According to r2SCAN meta-GGA, Ga2La4O9 cuspidine has a bulk-to-shear modulus ratio of 2.36, a longitudinal wave velocity of 5.65 km s⁻¹, a transverse sound velocity of 2.94 km s⁻¹, a mean acoustic wave velocity of 3.29 km s⁻¹, a T_Debye of 386 K and a minimum phonon thermal conductivity of 1.0 W m⁻¹ K⁻¹.

According to r2SCAN meta-GGA, PtPdLaSi2 (P4/nmm) (remark: metallic, and in good metals electrons carry most of the heat) has a bulk-to-shear modulus ratio of 2.35, a longitudinal wave velocity of 4.99 km s⁻¹, a transverse sound velocity of 2.60 km s⁻¹, a mean acoustic wave velocity of 2.91 km s⁻¹, a T_Debye of 328 K and a minimum phonon thermal conductivity of 0.82 W m⁻¹ K⁻¹.

According to r2SCAN meta-GGA, CoHf2N2 (I4/mmm) (remark: metallic, and in good metals electrons carry most of the heat) has a bulk-to-shear modulus ratio of 1.52, a longitudinal wave velocity of 6.18 km s⁻¹, a transverse sound velocity of 3.66 km s⁻¹, a mean acoustic wave velocity of 4.05 km s⁻¹, a T_Debye of 532 K and a minimum phonon thermal conductivity of 1.5 W m⁻¹ K⁻¹.

At the r2SCAN meta-GGA level, CoFe4 (I4/mmm) (remark: metallic, and in good metals electrons carry most of the heat) shows a bulk-to-shear modulus ratio of 2.01, a longitudinal wave velocity of 6.22 km s⁻¹, a transverse sound velocity of 3.40 km s⁻¹, a mean acoustic wave velocity of 3.79 km s⁻¹, a T_Debye of 500 K and a minimum phonon thermal conductivity of 1.4 W m⁻¹ K⁻¹.

At the r2SCAN+rVV10 level, MoV4Se10 (R3m) shows a bulk-to-shear modulus ratio of 1.65, a longitudinal wave velocity of 3.70 km s⁻¹, a transverse sound velocity of 2.14 km s⁻¹, a mean acoustic wave velocity of 2.38 km s⁻¹, a T_Debye of 259 K and a minimum phonon thermal conductivity of 0.59 W m⁻¹ K⁻¹.

At the r2SCAN meta-GGA level, IrRh4Sr2Sb3 (P-4m2) (remark: metallic, and in good metals electrons carry most of the heat) shows a bulk-to-shear modulus ratio of 3.04, a longitudinal wave velocity of 4.26 km s⁻¹, a transverse sound velocity of 2.04 km s⁻¹, a mean acoustic wave velocity of 2.29 km s⁻¹, a T_Debye of 247 K and a minimum phonon thermal conductivity of 0.61 W m⁻¹ K⁻¹.

At the r2SCAN meta-GGA level, CuMgSe2O6 (C2/m) shows a bulk-to-shear modulus ratio of 2.05, a longitudinal wave velocity of 4.83 km s⁻¹, a transverse sound velocity of 2.63 km s⁻¹, a mean acoustic wave velocity of 2.93 km s⁻¹, a T_Debye of 366 K and a minimum phonon thermal conductivity of 0.99 W m⁻¹ K⁻¹.

At the r2SCAN meta-GGA level, TiRhZn6 (P-6m2) (remark: metallic, and in good metals electrons carry most of the heat) shows a bulk-to-shear modulus ratio of 2.70, a longitudinal wave velocity of 4.88 km s⁻¹, a transverse sound velocity of 2.43 km s⁻¹, a mean acoustic wave velocity of 2.73 km s⁻¹, a T_Debye of 337 K and a minimum phonon thermal conductivity of 0.93 W m⁻¹ K⁻¹.

At the r2SCAN meta-GGA level, RuMg2Si2 (C2/m) (remark: metallic, and in good metals electrons carry most of the heat) shows a bulk-to-shear modulus ratio of 2.13, a longitudinal wave velocity of 6.35 km s⁻¹, a transverse sound velocity of 3.41 km s⁻¹, a mean acoustic wave velocity of 3.81 km s⁻¹, a T_Debye of 443 K and a minimum phonon thermal conductivity of 1.1 W m⁻¹ K⁻¹.

According to r2SCAN meta-GGA, SnZnNd (P6_3/mmc) (remark: metallic, and in good metals electrons carry most of the heat) has a bulk-to-shear modulus ratio of 1.42, a longitudinal wave velocity of 4.23 km s⁻¹, a transverse sound velocity of 2.55 km s⁻¹, a mean acoustic wave velocity of 2.82 km s⁻¹, a T_Debye of 288 K and a minimum phonon thermal conductivity of 0.61 W m⁻¹ K⁻¹.

At the r2SCAN+rVV10 level, BaMnSbF (P4/nmm) shows a bulk-to-shear modulus ratio of 1.75, a longitudinal wave velocity of 3.86 km s⁻¹, a transverse sound velocity of 2.20 km s⁻¹, a mean acoustic wave velocity of 2.44 km s⁻¹, a T_Debye of 251 K and a minimum phonon thermal conductivity of 0.55 W m⁻¹ K⁻¹.

According to r2SCAN+rVV10, C13H18N2O7 (P1) has a bulk-to-shear modulus ratio of 2.30, a longitudinal wave velocity of 4.06 km s⁻¹, a transverse sound velocity of 2.13 km s⁻¹, a mean acoustic wave velocity of 2.39 km s⁻¹, a T_Debye of 347 K and a minimum phonon thermal conductivity of 1.1 W m⁻¹ K⁻¹.

According to r2SCAN+rVV10, MnCsAs (P4/nmm) has a bulk-to-shear modulus ratio of 1.28, a longitudinal wave velocity of 3.13 km s⁻¹, a transverse sound velocity of 1.94 km s⁻¹, a mean acoustic wave velocity of 2.14 km s⁻¹, a T_Debye of 209 K and a minimum phonon thermal conductivity of 0.42 W m⁻¹ K⁻¹.

According to r2SCAN meta-GGA, Zn3Mg9Sr (C2/m) (remark: metallic, and in good metals electrons carry most of the heat) has a bulk-to-shear modulus ratio of 1.49, a longitudinal wave velocity of 5.22 km s⁻¹, a transverse sound velocity of 3.10 km s⁻¹, a mean acoustic wave velocity of 3.44 km s⁻¹, a T_Debye of 367 K and a minimum phonon thermal conductivity of 0.82 W m⁻¹ K⁻¹.

According to r2SCAN meta-GGA, AlGaPd2Sr (P4/nmm) (remark: metallic, and in good metals electrons carry most of the heat) has a bulk-to-shear modulus ratio of 3.69, a longitudinal wave velocity of 4.21 km s⁻¹, a transverse sound velocity of 1.88 km s⁻¹, a mean acoustic wave velocity of 2.12 km s⁻¹, a T_Debye of 233 K and a minimum phonon thermal conductivity of 0.60 W m⁻¹ K⁻¹.

According to r2SCAN meta-GGA, Ga4PdSr (Cmcm) (remark: metallic, and in good metals electrons carry most of the heat) has a bulk-to-shear modulus ratio of 1.83, a longitudinal wave velocity of 4.12 km s⁻¹, a transverse sound velocity of 2.31 km s⁻¹, a mean acoustic wave velocity of 2.57 km s⁻¹, a T_Debye of 284 K and a minimum phonon thermal conductivity of 0.67 W m⁻¹ K⁻¹.

According to r2SCAN meta-GGA, Ba6W2ON6 (R-3) has a bulk-to-shear modulus ratio of 2.21, a longitudinal wave velocity of 3.74 km s⁻¹, a transverse sound velocity of 1.99 km s⁻¹, a mean acoustic wave velocity of 2.22 km s⁻¹, a T_Debye of 235 K and a minimum phonon thermal conductivity of 0.54 W m⁻¹ K⁻¹.

According to r2SCAN meta-GGA, AgRhCa2 (Fm-3m) (remark: metallic, and in good metals electrons carry most of the heat) has a bulk-to-shear modulus ratio of 2.50, a longitudinal wave velocity of 4.04 km s⁻¹, a transverse sound velocity of 2.06 km s⁻¹, a mean acoustic wave velocity of 2.31 km s⁻¹, a T_Debye of 246 K and a minimum phonon thermal conductivity of 0.58 W m⁻¹ K⁻¹.

At the r2SCAN meta-GGA level, Pd4La2Ge3As (P-4m2) (remark: metallic, and in good metals electrons carry most of the heat) shows a bulk-to-shear modulus ratio of 3.68, a longitudinal wave velocity of 4.30 km s⁻¹, a transverse sound velocity of 1.92 km s⁻¹, a mean acoustic wave velocity of 2.17 km s⁻¹, a T_Debye of 240 K and a minimum phonon thermal conductivity of 0.62 W m⁻¹ K⁻¹.

At the r2SCAN meta-GGA level, RhTiSc (P4/nmm) (remark: metallic, and in good metals electrons carry most of the heat) shows a bulk-to-shear modulus ratio of 2.03, a longitudinal wave velocity of 5.67 km s⁻¹, a transverse sound velocity of 3.09 km s⁻¹, a mean acoustic wave velocity of 3.45 km s⁻¹, a T_Debye of 398 K and a minimum phonon thermal conductivity of 0.99 W m⁻¹ K⁻¹.

According to r2SCAN+U, NiFeNbO4F2 (Pm) has a bulk-to-shear modulus ratio of 2.31, a longitudinal wave velocity of 7.12 km s⁻¹, a transverse sound velocity of 3.73 km s⁻¹, a mean acoustic wave velocity of 4.18 km s⁻¹, a T_Debye of 556 K and a minimum phonon thermal conductivity of 1.6 W m⁻¹ K⁻¹.

At the r2SCAN meta-GGA level, Al4Ni5V (P4/mmm) (remark: metallic, and in good metals electrons carry most of the heat) shows a bulk-to-shear modulus ratio of 2.50, a longitudinal wave velocity of 6.58 km s⁻¹, a transverse sound velocity of 3.36 km s⁻¹, a mean acoustic wave velocity of 3.77 km s⁻¹, a T_Debye of 492 K and a minimum phonon thermal conductivity of 1.4 W m⁻¹ K⁻¹.

At the r2SCAN meta-GGA level, TiNbZnIn (Pmmm) (remark: metallic, and in good metals electrons carry most of the heat) shows a bulk-to-shear modulus ratio of 2.07, a longitudinal wave velocity of 5.24 km s⁻¹, a transverse sound velocity of 2.84 km s⁻¹, a mean acoustic wave velocity of 3.17 km s⁻¹, a T_Debye of 365 K and a minimum phonon thermal conductivity of 0.91 W m⁻¹ K⁻¹.

At the r2SCAN+rVV10 level, Tl2Ge2S5 (C2/c) shows a bulk-to-shear modulus ratio of 2.25, a longitudinal wave velocity of 2.63 km s⁻¹, a transverse sound velocity of 1.39 km s⁻¹, a mean acoustic wave velocity of 1.55 km s⁻¹, a T_Debye of 156 K and a minimum phonon thermal conductivity of 0.34 W m⁻¹ K⁻¹.